First-principles data

- Co₃ScC (Pm3̄m): DFT-r2SCAN total magnetic moment per formula unit 3.2 μB
- La3Sb5O12 (I-43m): DFT-r2SCAN total magnetic moment per formula unit 0.00 μB
- MgNa₄F₆ (R3̄c): DFT-r2SCAN total magnetic moment per formula unit 0.00 μB
- MnCo6 (C2/m): DFT-HSE06 (remark: another spin order may be lower) total magnetic moment per formula unit 14.45 μB